First-principles data

Q: What does PET-OMat-S (machine-learned potential) give for the rubidium zirconium fluoride Rb2ZrF6 (P-3m1, No. 164)?
A: The volume of the unit cell (9 atoms) is 167.0 Å³ and the volume per atom is 18.56 Å³.